r²SCAN run on NiFe2 in Cmcm finished: isochoric heat capacity (50 K) = 11.1 J/(mol K), isochoric heat capacity (100 K) = 37.8 J/(mol K), isochoric heat capacity (200 K) = 61.5 J/(mol K), isochoric heat capacity (298 K) = 68.4 J/(mol K), isochoric heat capacity (600 K) = 73.2 J/(mol K), isochoric heat capacity (1000 K) = 74.1 J/(mol K)
r2SCAN+U run on quadruple perovskite Fe4Cu3NdO12 finished: isochoric heat capacity (50 K) = 38 J/(mol K), isochoric heat capacity (100 K) = 134 J/(mol K), isochoric heat capacity (200 K) = 296 J/(mol K), isochoric heat capacity (298 K) = 380 J/(mol K), isochoric heat capacity (600 K) = 464 J/(mol K), isochoric heat capacity (1000 K) = 486 J/(mol K)
r²SCAN run on Ba2N2F in C2/c finished: isochoric heat capacity (50 K) = 36.5 J/(mol K), isochoric heat capacity (100 K) = 68.0 J/(mol K), isochoric heat capacity (200 K) = 95.5 J/(mol K), isochoric heat capacity (298 K) = 106.0 J/(mol K), isochoric heat capacity (600 K) = 117.5 J/(mol K), isochoric heat capacity (1000 K) = 122.0 J/(mol K)
r2SCAN+rVV10 run on InNaBr4 in P2_12_12_1 finished: isochoric heat capacity (50 K) = 84.0 J/(mol K), isochoric heat capacity (100 K) = 120.0 J/(mol K), isochoric heat capacity (200 K) = 140.4 J/(mol K), isochoric heat capacity (298 K) = 145.2 J/(mol K), isochoric heat capacity (600 K) = 148.8 J/(mol K), isochoric heat capacity (1000 K) = 149.4 J/(mol K)